DFT results

orthorhombic Co5Ni6Al intermetallic (Immm) was studied in PBEsol (remark: another spin order may be lower), where its total magnetic moment equals 11.08 μB/formula unit.
Within r2SCAN, orthorhombic barium gold titanium sulfide (BaAu2TiS4) (I222) is found to have a net magnetic moment of 0.00 μB per formula unit.
Within rVV10, ScRh3 (Pm-3m) is found to have a magnetic moment per formula unit of 0.00 μB.
Within r2SCAN+U, monoclinic lithium vanadium oxide (Li2V3O7) (C2/m) is found to have a magnetic moment per formula unit of 0.00 μB.
CoPdAg2In (P3m1) was studied in LDA (VWN) (remark: another spin order may be lower), where its magnetic moment equals 1.82 μB/formula unit.
monoclinic O5SiSn2Zn (P2_1) was studied in r2SCAN+rVV10, where its total magnetic moment equals 0.00 μB per formula unit.
Within r2SCAN+rVV10, triclinic GeLaNbSe5 (P-1) (remark: the magnetic order is undecided) is found to have a total spin moment per formula unit of 0.89 μB.
Within optB88-vdW+U, tetragonal MnO6SeSr2 (I4/m) (remark: not the ground state) is found to have a magnetic moment of 3.02 μB per formula unit.
Within r2SCAN, Ti3N4 (R-3m) is found to have a total spin moment of 0.00 μB/formula unit.
Within r2SCAN, orthorhombic BaBi3O4Te2 (Amm2) is found to have a net moment of 0.00 μB/formula unit.
triclinic Fe8Ge12O48Sm9 (P1) was studied in r2SCAN+U (remark: 4f moments left out; the magnetic order is undecided), where its net magnetic moment equals 0.00 μB per formula unit.
Within r2SCAN, orthorhombic ErCoGa2 intermetallic (Cmcm) (remark: 4f moments left out) is found to have a total magnetic moment per formula unit of 0.00 μB.
monoclinic titanium tantalum carbide (Ti2TaC) (C2/m) was studied in r2SCAN, where its magnetic moment equals 0.00 μB/formula unit.
trigonal calcium lead iodide (Ca2PbI6) (P-31m) was studied in r2SCAN+rVV10, where its net moment equals 0.00 μB/formula unit.
Within HSE06+D3, trigonal thallium chloride (TlCl) (P-3m1) is found to have a magnetic moment of 0.00 μB per formula unit.
CaCoOS (Cmc21) was studied in HISS, where its net moment per formula unit equals 0.00 μB.
monoclinic MnFe4Pd11 intermetallic (Cm) was studied in AM05 (remark: another spin order may be lower), where its magnetic moment equals 19.72 μB per formula unit.
Within r2SCAN, PbInNbS2 (Amm2) is found to have a total magnetization per formula unit of 0.00 μ_B.
Within r2SCAN, rhombohedral Zr2ReFe3 intermetallic (R-3m) is found to have a total magnetization per formula unit of 0.00 μ_B.
Within r2SCAN, tetragonal Fe7Co4Ga intermetallic (P4/mmm) is found to have a net magnetic moment of 25.42 μB/formula unit.
monoclinic silver bismuth sulfide (AgBi3S5) (C2/m) was studied in HSE06, where its total spin moment per formula unit equals 0.00 μB.
Within PBEsol, orthorhombic sodium calcium phosphide (NaCaP) (Pnma) is found to have a net moment of 0.00 μB/formula unit.
Within mBEEF, orthorhombic Ti6WCo5 intermetallic (Immm) is found to have a magnetic moment of 3.32 μB per formula unit.
monoclinic lutetium silver tantalum oxide (Lu12AgTa3O28) (P2) was studied in r2SCANh, where its net moment per formula unit equals 0.00 μB.